hybrid DFT (HSE06) run on MgVO3 (space group P-1) finished: theoretical least direct gap = 3.05 eV
hybrid DFT (HSE06) run on zinc sulfate (ZnSO₄) (space group Pnma, no. 62) finished: electronic permittivity = 2.75, refractive index = 1.66, birefringence = 0.012, reflectance below the gap = 0.061, electronic polarisability = 6.03 Å³ per formula unit [experiment: refractive index 1.669 (zinkosite, at 589 nm)]
DFT (PBEsol) run on MgGaAlS₃Se (space group P1, no. 1) finished: volume = 22 Å³ per atom
DFT (LDA) run on La₃Te₂S (space group P3̄m1, no. 164) finished: theoretical band gap = 0.0 eV
hybrid DFT (HSE06) run on francium rhodium hydride (Fr₃RhH₆) (space group Fm3̄m, no. 225) finished: theoretical least direct gap = 4.23 eV, theoretical band gap with spin-orbit coupling = 4.14 eV, theoretical least direct gap with spin-orbit coupling = 4.14 eV
WC run on cesium scandium manganese iodide (CsScMnI₆) (space group P312, no. 149), -1.5% biaxial strain in the (0001) plane finished: largest spin moment on one atom = 4.377 μB
DFT (r2SCAN) run on Sc-Cu-Zn compound Sc₆Cu₂Zn (space group Immm, no. 71) finished: unscreened plasma energy of free electrons = 1.59 eV, least unscreened plasma energy over polarisations = 1.45 eV, lowest plasmon = 13.18 eV, plasmonic quality −ε1/ε2 at 633 nm = 0.35, sunlight absorbed by an opaque piece = 42 %, daylight through a 10 nm film = 32 %
DFT (r2SCAN) run on La-Zn-Al compound La₃Zn₂Al₄ (space group C2/m, no. 12) finished: electrons per atom (filled shells, La 5d) = 2.3, band centre from the Fermi level (filled shells, La 5d) = -1.76 eV, electrons per atom (filled shells, La 4f) = 0.1, band centre from the Fermi level (filled shells, La 4f) = -1.25 eV, electrons per atom (filled shells, Zn 3d) = 9.9, band centre from the Fermi level (filled shells, Zn 3d) = -7.19 eV
DFT (r2SCAN) run on Sc-Pt-Ag compound Sc₂PtAg (space group P4/mmm, no. 123) finished: states at the Fermi level = 0.65 per eV per atom
DFT (r2SCAN) run on BaTa(BF₄)F₆ (space group P2/c, no. 13) finished: mean Bader basin volume (Ba) = 24.0 Å³, mean Bader basin volume (Ta) = 8.7 Å³, mean Bader basin volume (B) = 1.0 Å³, mean Bader basin volume (F) = 16.0 Å³
DFT (r2SCAN) run on rhenium arsenide (ReAs) (space group P2₁3, no. 198) finished: volume = 16 Å³ per atom
DFT (r2SCAN) run on In-Sn compound InSn₅ (space group P1̄, no. 2) finished: permittivity at 633 nm (ε1) = -41, permittivity at 633 nm (ε2) = 35
r²SCAN+rVV10 run on W(110)/1L HfSe₂ junction finished: unrelaxed work of separation = 1.337 J/m², spacing = 2.427 Å, work function of the contact = 4.984 eV, change of vacuum level on adding the sheet = -0.184 eV
DFT (r2SCAN) run on K₃BrF₆ (space group P2₁/c, no. 14) finished: electron density of states mass = 23 m_e, effective density of conduction states at 300 K = 2.8e+21 per cm³, distance to the next conduction band = 0.00 eV, hole mass = 44 m_e, hole density of states mass = 23 m_e, effective density of valence states at 300 K = 2.7e+21 per cm³
r²SCAN+rVV10 run on SrCN₂(011̄2) (R3̄m)/NaTlO₂(101̄4) (R3̄m) finished: work of separation = 0.62 J/m², shortest distance across = 2.45 Å, interface dipole = -0.09 eV
hybrid DFT (HSE06) run on LiCuAl2S4 (space group I-4) finished: theoretical band gap = 3.6 eV
DFT (r2SCAN) run on Cu-Zn-Ga compound Cu₈Zn₂Ga (space group Immm, no. 71) finished: permittivity at 633 nm (ε1) = -15, permittivity at 633 nm (ε2) = 5.2
hybrid DFT (HSE06) run on MnInTeO₆ (space group Pc, no. 7) finished: theoretical least direct gap = 2.73 eV, theoretical band gap with spin-orbit coupling = 2.28 eV
DFT (r2SCAN) run on La-Rh-Au compound La₄RhAu (space group P4/mcc, no. 124) finished: electrons per atom (filled shells, Au 5d) = 9.5, band centre from the Fermi level (filled shells, Au 5d) = -4.97 eV
r²SCAN with HSE06 band edges run on rutile titanium dioxide (space group P4₂/mnm, no. 136), O vacancy defect (VO), in the growth that favours it most (remark: further charges may be stable) finished: formation energy with Fermi level at valence band top (charge +2) = -4.43 eV, formation energy with Fermi level at valence band top (charge +1) = -1.27 eV
DFT (r2SCAN) run on gallium scandium indium nitride (GaScIn₂N₄) (space group Cm, no. 8) finished: theoretical band gap = 1.5 eV
DFT (r2SCAN) run on La-Sc-Zn-Ga compound LaScZn₂Ga₂ (space group P3̄m1, no. 164) finished: nearest neighbours (Zn–Ga) = 2.52 Å, nearest neighbours (Sc–Zn) = 2.88 Å, nearest neighbours (La–Ga) = 3.28 Å
DFT (r2SCAN) run on B2 MgTl finished: formation energy = 0.0 eV per atom [experiment: formation enthalpy -12 kcal/mol (298 K)]
DFT (r2SCAN) run on La-Rh-Pt compound La₈Rh₃Pt₂ (space group C2/m, no. 12) finished: states at Fermi level with spin-orbit coupling = 0.76 per eV per atom, cohesive energy with spin-orbit coupling = 5.12 eV/atom
DFT (r2SCAN) run on Mg-Rh-Ir compound Mg₆RhIr (space group Pmm2, no. 25) finished: interband ε2 (3 eV) = 11, interband ε2 (5 eV) = 4.2
r²SCAN+rVV10 run on lithium calcium bromide (LiCaBr₃) (space group P2₁/m, no. 11) finished: field gradient Vzz (Li) = 0.055 ×10²¹ V/m², field gradient's asymmetry (Li) = 0.98, quadrupole coupling size (Li) = 0.053 MHz, highest NQR line (Li) = 0.030 MHz, field gradient Vzz (Ca) = 0.73 ×10²¹ V/m², field gradient's asymmetry (Ca) = 0.54
DFT (r2SCAN) run on MnPd14Pt (space group Amm2) finished: site moments (Mn) = 4.22 μB, site moments (Pt) = 0.46 μB
r²SCAN+rVV10 run on rubidium potassium vanadium sulfide (Rb₂KVS₄) (space group Pmmn, no. 59) finished: electron mass (along a) = 1.1 m_e, electron mass (along b) = 2.3 m_e, electron mass (along c) = 2.5 m_e
DFT (r2SCAN) run on Pa-Pd-Tl compound PaPd₆Tl (space group P4/mmm, no. 123) finished: unscreened plasma energy of free electrons = 2.25 eV, least unscreened plasma energy over polarisations = 1.55 eV, lowest plasmon = 10.19 eV, sunlight absorbed by an opaque piece = 44 %, daylight through a 10 nm film = 15 %, width of hyperbolic range = 0.00 eV
DFT (PBEsol) run on Ti-Cu compound Ti₃Cu₄ (space group I4/mmm, no. 139), -1.5% uniaxial strain along [110] finished: mean transverse strain = 0.378 %
hybrid DFT (HSE06) run on C₆H₈CdClO₃P (space group C2/c, no. 15) finished: theoretical band gap = 4.7 eV
DFT (r2SCAN) run on Pd4SbAs (space group Cmc21) finished: quadrupole coupling size (As) = 54.6 MHz, highest NQR line (As) = 28.7 MHz